Task: estimate the HSE12s+SOC result for Ag2ZrP2 (space group P-3m1).
Answer: lowest zone-centre optic mode frequency (negative when imaginary) 77.47 cm⁻¹

Task: estimate the r2SCAN shifted to the HSE06 gap result for Li2ZrF6 (space group P-31m).
Answer: static index of refraction (electronic only) 1.50, high-frequency relative permittivity 2.25, refractive index at a wavelength of 589 nm 1.51, Δn(λ → ∞) 0.007, optical birefringence at 589 nm 0.008 and Abbe's number 84

Q: What does r2SCAN+U give for MnV4O12 (space group P1)?
A: The V/N is 10.9 Å^3/atom.

Q: What does r²SCAN give for the PdPt7 (211) surface (space group Fm-3m)?
A: The surface energy per unit area is 1.90 J m-2.

Q: What does PBE0 give for interstitial H next to interstitial H in hexagonal La2O3 (space group P-3m1)?
A: The ε(+2/0) − Ev is 3.55 eV and the ε(0/-2) − Ev is 4.04 eV.

Q: What does r2SCAN and r2SCAN+rVV10 give for SrLaSbTe (space group R3m) (remark: signs depend on the cell's orientation)?
A: The lattice-mediated part of the Pockels coefficient r33 is -1.33 pm/V, the lattice-mediated part of the Pockels coefficient r13 is -2.02 pm/V, the lattice-mediated part of the Pockels coefficient r51 is -1.26 pm/V and the lattice-mediated part of the Pockels coefficient r22 is 0.32 pm/V.

Q: What does PET-MAD-S 1.6 (machine-learned potential) give for MgAl2GeN4 (space group I-42m)?
A: The isotropic shear modulus μ (Hill approximation) is 115.0 GPa, the Young's modulus (Voigt–Reuss–Hill average) is 285.4 GPa, the elastic stiffness constant C11 is 276.7 GPa, the elastic stiffness constant C12 is 127.3 GPa, the elastic stiffness constant C13 is 145.7 GPa and the elastic stiffness constant C33 is 259.9 GPa.

Q: What does r²SCAN give for Zr5Ni2Rh (space group I4/mcm)?
A: The Ni–Ni nearest-neighbor distance is 2.37 Å, the nearest-neighbour bond length d(Zr–Ni) is 2.57 Å and the nearest-neighbour bond length d(Zr–Rh) is 2.80 Å.